Computed values

With DFT (r2SCAN), we obtain for Sc2VRu3 [P63/mmc, No. 194] a computed VBM–CBM gap of 0.00 eV. With hybrid DFT (HSE06), we obtain for BiCuF6 [C2/m, No. 12] a computed VBM–CBM gap of 2.98 eV. Calculations on CaGe2O5 [P-1, No. 2] with r2SCAN0 yield a computed VBM–CBM gap of 5.72 eV. Calculations on a slab cut parallel to the (001) plane of Hf2CoNi6 (film thickness ~12 Å, plane indexed on the ordered lattice) with hybrid DFT (HSE06) yield a computed VBM–CBM gap of 0.00 eV. Calculations on 1T-VTe2 [P-3m1] (spins alternating (10-10) planes) with HSE06+D3(BJ) yield a computed VBM–CBM gap of 0.00 eV. With hybrid DFT (HSE06), we obtain for SrSeBr [Cmce, No. 64] a computed VBM–CBM gap of 0.00 eV. Calculations on Li3VSe2S2 [Cmm2, No. 35] with hybrid DFT (HSE06) yield a computed VBM–CBM gap of 2.63 eV. With DFT (r2SCAN), we obtain for Ba3AgSb2O9 [P-3m1] a computed VBM–CBM gap of 0.00 eV. Calculations on NaBa2LaS4 [P2/m] with r2SCAN+rVV10 yield a computed VBM–CBM gap of 1.89 eV. With hybrid DFT (HSE06), we obtain for Nb5Si3 [I4/mcm, No. 140] ((110) in-plane biaxial strain of -1.2%) a computed VBM–CBM gap of 0.00 eV. Measurements on unstrained Nb5Si3 (I4/mcm) find a band gap of 0 eV (metallic, no gap). With hybrid DFT (HSE06), we obtain for GePTe [Pnna, No. 52] a computed VBM–CBM gap of 1.60 eV. Calculations on C2H4N2S2 [P21/c, No. 14] (at 2 gigapascals) with r2SCAN+D4 yield a computed VBM–CBM gap of 2.40 eV. With RS-DDH, we obtain for Al3GaSe2S2 [Pm, No. 6] a computed VBM–CBM gap of 2.37 eV. Calculations on Ca3IrAl3Si2 [P-62m, No. 189] with hybrid DFT (HSE06) yield a computed VBM–CBM gap of 0.00 eV. With hybrid DFT (HSE06), we obtain for TlAcSe2 [R-3m, No. 166] a computed VBM–CBM gap of 2.41 eV. With r2SCAN+rVV10, we obtain for Na5TaWSe8 [P-4, No. 81] a computed VBM–CBM gap of 1.36 eV. With DFT (r2SCAN), we obtain for CaIr2SiPb [I4mm, No. 107] a computed VBM–CBM gap of 0.00 eV. With hybrid DFT (HSE06), we obtain for Ce2AgO2Se2 [P-4m2, No. 115] a computed VBM–CBM gap of 0.00 eV. With hybrid DFT (HSE06), we obtain for the (110) facet of MgY3Pd2CuAl2 [Amm2, No. 38] (3.8 Å thick film) a computed VBM–CBM gap of 0.00 eV. With r2SCAN+rVV10, we obtain for Rb2Er2PaTe6 [C2/m, No. 12] (remark: 4f levels left out) a computed VBM–CBM gap of 0.83 eV. With hybrid DFT (HSE06), we obtain for MnSbS3 [Pnma, No. 62] a computed VBM–CBM gap of 0.60 eV. Calculations on NaYMnBr6 [P-31c, No. 163] with r2SCAN+U+rVV10 yield a computed VBM–CBM gap of 4.05 eV. Calculations on Pd2Mg3 [P-3m1] with hybrid DFT (HSE06) yield a computed VBM–CBM gap of 0.00 eV. With DFT (LDA), we obtain for ordered In0.25Al0.75 [Cmmm, No. 65] a computed VBM–CBM gap of 0.00 eV. With hybrid DFT (HSE06), we obtain for MgHfIrAl [F-43m, No. 216] a computed VBM–CBM gap of 1.55 eV. With revTPSS, we obtain for Sc4Ru3Ir [Im-3m, No. 229] a computed VBM–CBM gap of 0.00 eV. Calculations on Cr4Fe [I4/m, No. 87] with PBEsol+DMFT yield a computed VBM–CBM gap of 0.00 eV. With hybrid DFT (HSE06), we obtain for baylissite (K2Mg(CO3)2·4H2O) a computed VBM–CBM gap of 6.79 eV. Calculations on K2GaYO4 [P2/m] (on the lattice of K2GaInO4) with HISS+SOC yield a computed VBM–CBM gap of 5.73 eV. With hybrid DFT (HSE06), we obtain for rutile HfO2 [P42/mnm, No. 136] a computed VBM–CBM gap of 5.66 eV. As measured, HfO2 (phase not stated) has a band gap of 6.0 eV (gate dielectric). With DFT (r2SCAN), we obtain for Y3Ga2 [P4/mbm, No. 127] a computed VBM–CBM gap of 0.00 eV. With hybrid DFT (HSE06), we obtain for Ta4Os2NiPdSn4 [I-4, No. 82] a computed VBM–CBM gap of 0.84 eV.